Computed values

r2SCAN meta-GGA run on tetragonal Rh2CaGe2 in No. 139 finished: share of sunlight that a flat surface absorbs = 47 %, plasmonic quality −ε1/ε2 at 633 nm = 0.00, reflectance at 633 nm = 51 %, share of daylight that a film 10 nm thick passes = 32 %
r2SCAN meta-GGA run on cubic Ir7Mg4As6 in No. 229 finished: net magnetic moment = 0.00 μB/atom
r2SCAN meta-GGA run on TiHfCO in P4/mmm, on the lattice of TiHfCN finished: resistivity from phonons at 300 K (in the basal plane) = 22.96 μΩ cm, resistivity from phonons at 300 K (along c) = 29.87 μΩ cm, electron-phonon coupling constant λ = 0.828, electrons' mean free path at 300 K = 3.622 nm
r2SCAN meta-GGA run on rhombohedral IrRhCu2O4 in No. 166 finished: volume = 12.0 Å³/atom
DFT (PBEsol) run on trigonal RbCs2I3 in No. 164 finished: formation energy = -1.67 eV/atom
r2SCAN meta-GGA run on rhombohedral ordered Ga0.5Al0.5N in No. 166 finished: computed smallest direct gap = 3.549 eV
r2SCAN meta-GGA run on trigonal IrNaSeS in No. 156 finished: density = 7.03 g/cm³, cohesive energy = 4.21 eV/atom
RPBE run on rhombohedral MoHf4C3N2 (0001) surface in No. 166 finished: adsorption energy of C by RPBE = 2.31 eV
r2SCAN, from the Fermi surface run on hexagonal InZr2N in No. 194 finished: mean plasma frequency = 3.65 eV
r2SCAN meta-GGA run on hexagonal Al3GaZr5 in No. 193 finished: volume = 19.9 Å³/atom
MACE-MPA-0 (machine-learned potential) run on LiAgGe in P63/mmc finished: volume = 17.2 Å³/atom
DFT (PBEsol) run on hexagonal ordered Hf0.25Zr0.75N in No. 187 finished: density of states within about 0.2 eV of the Fermi level = 0.292 states/eV per atom, shear modulus (Hill average) = 165.2 GPa, Young's modulus (Hill average) = 411.2 GPa, elastic constant C11 = 517.0 GPa, elastic constant C12 = 147.2 GPa, elastic constant C13 = 133.7 GPa
r2SCAN+U run on Ac2CoTiO6 in Fm-3m finished: volume = 12.7 Å³/atom
DFT (PBE) run on orthorhombic ZnMgSSe in No. 25 finished: static dielectric constant = 8.5
SCAN run on rhombohedral CuCoMn2Sb2 in No. 160 finished: net magnetic moment = 1.34 μB/atom
r2SCAN meta-GGA run on tetragonal Ru2LaP2 in No. 139 finished: formation energy = -1.15 eV/atom